We ran GFN1-xTB (tight binding) on orthorhombic ordered Ga0.75Al0.25P0.25As0.75 in Pmm2 and found that its conventional cell volume (8 atoms) is 184.5 Å³. We ran revPBE+D3 on spinel CdFe2O4 in Fd-3m and found that its conventional cell volume is 670.3 Å³ and its number of atoms in the cell is 56. When orthorhombic Ca2MgPAs in Cmc2_1 is calculated with PET-OMat-S (machine-learned potential), the conventional cell volume is 496.1 Å³, the number of formula units Z is 4 and the volume per atom is 24.80 Å³. When tetragonal ordered Mg0.2Cd0.4Zn0.4O in I-4m2 is calculated with SCAN+rVV10, the conventional cell volume (20 atoms) is 267.0 Å³ and the volume per atom is 13.35 Å³. When monoclinic C4Sb in C2/m is calculated with r2SCAN+rVV10, the conventional cell volume is 309.0 Å³, the number of atoms in the cell is 20 and the volume per atom is 15.45 Å³. When B2 YMg in Pm-3m is calculated with BEEF-vdW, the conventional cell volume is 55.04 Å³, the number of atoms in the cell is 2 and the volume per atom is 27.52 Å³. When tetragonal Rh4PtAl5 in P4/mmm is calculated with DFT-PBEsol, the conventional cell volume is 133.9 Å³ and the number of formula units Z is 1. We ran rVV10 on AgNCO in Cmcm and found that its conventional cell volume (16 atoms) is 244.9 Å³ and its volume per atom is 15.30 Å³.